{"formula": "Au2SnSb2", "sg": "R-3m", "xc": "DFT (PBEsol)", "lowest optical phonon at the zone centre (negative if imaginary) [cm⁻¹]": 53.42, "mean linear thermal expansion coefficient at 300 K [10⁻⁶/K]": 13.40, "mean Grüneisen parameter at 300 K": 1.956, "heat capacity at constant pressure at 300 K [J/(mol K)]": 127.30, "entropy at 298.15 K [J/(mol K)]": 250.05}
{"formula": "La12Fe6Bi", "sg": "Im-3", "xc": "DFT (r2SCAN)", "energy above hull [meV/atom]": 166, "cohesive energy [eV/atom]": 4.06, "states at Fermi level [per eV per atom]": 0.82, "unenhanced Sommerfeld coefficient [mJ/(mol K²)]": 36.9, "density [g/cm³]": 6.59, "formation energy with spin-orbit coupling [eV/atom]": 0.024}
{"formula": "Ti5AlC2", "sg": "P-6m2", "xc": "PBEsol+DMFT", "electronic heat capacity coefficient γ [mJ/(mol K²)]": 10.088}
{"formula": "AgGa4Sn", "sg": "C2/m", "xc": "DFT (r2SCAN)", "energy above hull [meV/atom]": 132, "cohesive energy [eV/atom]": 2.79, "states at Fermi level [per eV per atom]": 0.35, "unenhanced Sommerfeld coefficient [mJ/(mol K²)]": 4.98, "density [g/cm³]": 6.74, "formation energy with spin-orbit coupling [eV/atom]": 0.128}
{"formula": "MnRe3Ga4Si4", "sg": "I4mm", "xc": "PBEsol+DMFT", "electronic heat capacity coefficient γ [mJ/(mol K²)]": 1.15}
{"formula": "Gd3Os2O10", "sg": "P-1", "xc": "DFT (r2SCAN)", "energy above hull [meV/atom]": 18, "cohesive energy [eV/atom]": 6.25, "states at Fermi level [per eV per atom]": 0.20, "unenhanced Sommerfeld coefficient [mJ/(mol K²)]": 7.0, "density [g/cm³]": 9.18, "formation energy with spin-orbit coupling [eV/atom]": -2.468}
{"formula": "BiGaCr2S6", "sg": "P21/m", "xc": "DFT (r2SCAN)", "isochoric heat capacity (50 K) [J/(mol K)]": 47, "isochoric heat capacity (100 K) [J/(mol K)]": 118, "isochoric heat capacity (200 K) [J/(mol K)]": 197, "isochoric heat capacity (298 K) [J/(mol K)]": 223, "isochoric heat capacity (600 K) [J/(mol K)]": 242, "isochoric heat capacity (1000 K) [J/(mol K)]": 247}
{"formula": "Zr2CoRh", "sg": "P21/m", "xc": "DFT (r2SCAN)", "energy above hull [meV/atom]": 69, "cohesive energy [eV/atom]": 5.91, "states at Fermi level [per eV per atom]": 0.50, "unenhanced Sommerfeld coefficient [mJ/(mol K²)]": 4.76, "density [g/cm³]": 8.32}
{"formula": "ordered In0.875Al0.125P", "sg": "F-43m", "xc": "r²SCAN+rVV10", "volume at 300 K [Å³/atom]": 24.93, "density at 300 K [g/cm³]": 4.49, "static bulk modulus [GPa]": 73, "bulk modulus at 0 K [GPa]": 72, "bulk modulus at 300 K [GPa]": 71, "heat capacity at constant pressure at 300 K [J/(mol K)]": 44.8}
{"formula": "Y6RhO12", "sg": "R-3", "xc": "DFT (r2SCAN)", "isochoric heat capacity (50 K) [J/(mol K)]": 51, "isochoric heat capacity (100 K) [J/(mol K)]": 154, "isochoric heat capacity (200 K) [J/(mol K)]": 304, "isochoric heat capacity (298 K) [J/(mol K)]": 378, "isochoric heat capacity (600 K) [J/(mol K)]": 445, "isochoric heat capacity (1000 K) [J/(mol K)]": 464}
{"formula": "Co6In2CN", "sg": "Fm-3m", "xc": "PBEsol+DMFT", "electronic heat capacity coefficient γ [mJ/(mol K²)]": 60.39}
{"formula": "Sm4Mg7Ge6", "sg": "C2/m", "xc": "DFT (r2SCAN)", "energy above hull [meV/atom]": 2, "states at Fermi level [per eV per atom]": 0.41, "unenhanced Sommerfeld coefficient [mJ/(mol K²)]": 16.3, "density [g/cm³]": 5.28}